First-principles data

B4Ir (R-3m) by MACE-MPA-0 (machine-learned potential) (remark: doubtful: it relaxed to a cell whose proportions differ from the given one's by over 8%) => shear modulus (Hill average) 135.0 GPa, Young's modulus (Hill average) 353.0 GPa, elastic constant C11 411.0 GPa, elastic constant C12 159.2 GPa, elastic constant C13 252.4 GPa, elastic constant C33 785.2 GPa
Ti2GaN (R3m) by MACE-MPA-0 (machine-learned potential) => shear modulus (Hill average) 95.62 GPa, Young's modulus (Hill average) 236.0 GPa, elastic constant C11 269.7 GPa, elastic constant C12 75.15 GPa, elastic constant C13 85.54 GPa, elastic constant C33 303.4 GPa